[r²SCAN] AuGeAs2 [I-42d]: quadrupole coupling size (As) = 56.8 MHz, highest NQR line (As) = 32.4 MHz
[r²SCAN+U] Ca2CrTaO6 [P21/c]: quadrupole coupling size (Cr) = 1.11 MHz, highest NQR line (Cr) = 0.570 MHz, field gradient Vzz (Ta) = -3.43 ×10²¹ V/m², field gradient's asymmetry (Ta) = 0.64, quadrupole coupling size (Ta) = 263 MHz, highest NQR line (Ta) = 53.9 MHz
[r²SCAN] Ti2Pd2Sn [R-3m]: quadrupole coupling size (Pd) = 52.5 MHz, highest NQR line (Pd) = 15.8 MHz, field gradient Vzz (Sn) = -6.83 ×10²¹ V/m², field gradient's asymmetry (Sn) = 0.00
[r²SCAN+U] Li2Mn(CO3)(PO4) [P21/m]: quadrupole coupling size (Mn) = 21.3 MHz, highest NQR line (Mn) = 6.38 MHz, field gradient Vzz (C) = 3.14 ×10²¹ V/m², field gradient's asymmetry (C) = 0.42, field gradient Vzz (P) = 0.95 ×10²¹ V/m², field gradient's asymmetry (P) = 0.52
[r²SCAN+rVV10] LaCuTeS [R-3m]: quadrupole coupling size (Cu) = 1.13 MHz, highest NQR line (Cu) = 0.565 MHz, field gradient Vzz (Te) = -10.8 ×10²¹ V/m², field gradient's asymmetry (Te) = 0.00, field gradient Vzz (S) = 0.00 ×10²¹ V/m²
[r²SCAN] Ca2ScPt2 [C2/c]: quadrupole coupling size (Sc) = 26.8 MHz, highest NQR line (Sc) = 5.36 MHz
[r²SCAN] MgIn2GeN4 [I-42m]: quadrupole coupling size (In) = 54.3 MHz, highest NQR line (In) = 9.05 MHz, field gradient Vzz (Ge) = 0.79 ×10²¹ V/m², field gradient's asymmetry (Ge) = 0.00, quadrupole coupling size (Ge) = 3.76 MHz, highest NQR line (Ge) = 0.626 MHz
[r²SCAN] Ta2Ni9Al [P4/mmm]: quadrupole coupling size (Al) = 0.236 MHz, highest NQR line (Al) = 0.071 MHz
[r²SCAN] La2Ni2In [P4/mbm]: quadrupole coupling size (Ni) = 23.8 MHz, highest NQR line (Ni) = 11.9 MHz, field gradient Vzz (In) = 5.76 ×10²¹ V/m², field gradient's asymmetry (In) = 0.00, quadrupole coupling size (In) = 108 MHz, highest NQR line (In) = 17.9 MHz
[r²SCAN] MgHgSi2As4 [I-4]: quadrupole coupling size (As) = 118 MHz, highest NQR line (As) = 62.2 MHz
[r²SCAN] Ni2IrInB [P4/mmm]: quadrupole coupling size (In) = 163 MHz, highest NQR line (In) = 27.2 MHz, field gradient Vzz (B) = -0.59 ×10²¹ V/m², field gradient's asymmetry (B) = 0.00, quadrupole coupling size (B) = 0.584 MHz, highest NQR line (B) = 0.292 MHz
[r²SCAN] V2Mo5Cr [Pbam]: quadrupole coupling size (Cr) = 4.78 MHz, highest NQR line (Cr) = 2.40 MHz
[r²SCAN+rVV10] K8BaTe6 [I-42m]: quadrupole coupling size (Ba) = 53.0 MHz, highest NQR line (Ba) = 26.5 MHz
[r²SCAN] CaLaRh2N2 [P-4m2]: quadrupole coupling size (La) = 29.8 MHz, highest NQR line (La) = 6.38 MHz, field gradient Vzz (Rh) = -14.5 ×10²¹ V/m², field gradient's asymmetry (Rh) = 0.19, field gradient Vzz (N) = -3.41 ×10²¹ V/m², field gradient's asymmetry (N) = 0.03
[r²SCAN+rVV10] Cs2RbTl2Br7 [I4/mmm]: quadrupole coupling size (Rb) = 2.09 MHz, highest NQR line (Rb) = 1.05 MHz, field gradient Vzz (Tl) = 0.46 ×10²¹ V/m², field gradient's asymmetry (Tl) = 0.00
[r²SCAN] Cu2PdGeSe4 [I-42m]: quadrupole coupling size (Ge) = 4.44 MHz, highest NQR line (Ge) = 0.740 MHz, field gradient Vzz (Se) = 23.7 ×10²¹ V/m², field gradient's asymmetry (Se) = 0.35
[r²SCAN] ZrTaAl2 [Pnma]: quadrupole coupling size (Ta) = 796 MHz, highest NQR line (Ta) = 171 MHz
[r²SCAN+rVV10] Rb2VS3 [Cmcm]: quadrupole coupling size (V) = 10.5 MHz, highest NQR line (V) = 2.25 MHz
[r²SCAN] NH4CsBr2 [I41/amd]: quadrupole coupling size (N) = 0.155 MHz, highest NQR line (N) = 0.116 MHz, field gradient Vzz (H) = 3.13 ×10²¹ V/m², field gradient's asymmetry (H) = 0.03, quadrupole coupling size (H) = 0.217 MHz, highest NQR line (H) = 0.164 MHz
[r²SCAN] Mn2Ga2Sn [C2/m]: quadrupole coupling size (Ga) = 40.9 MHz, highest NQR line (Ga) = 20.5 MHz, field gradient Vzz (Sn) = 21.8 ×10²¹ V/m², field gradient's asymmetry (Sn) = 0.19
[r²SCAN] LaScCo4B4 [P4/mmm]: quadrupole coupling size (Sc) = 25.1 MHz, highest NQR line (Sc) = 5.37 MHz, field gradient Vzz (Co) = 2.46 ×10²¹ V/m², field gradient's asymmetry (Co) = 0.56, quadrupole coupling size (Co) = 25.0 MHz, highest NQR line (Co) = 5.19 MHz
[r²SCAN] LaZn2Ge2 [I4/mmm]: quadrupole coupling size (Zn) = 3.96 MHz, highest NQR line (Zn) = 1.19 MHz, field gradient Vzz (Ge) = 10.2 ×10²¹ V/m², field gradient's asymmetry (Ge) = 0.00, quadrupole coupling size (Ge) = 48.5 MHz, highest NQR line (Ge) = 8.08 MHz
[r²SCAN] NiCuAu4 [C2/m]: quadrupole coupling size (Cu) = 10.6 MHz, highest NQR line (Cu) = 5.48 MHz
[r²SCAN] La2Pt4Si3Sb [P-4m2]: quadrupole coupling size (Sb) = 218 MHz, highest NQR line (Sb) = 65.4 MHz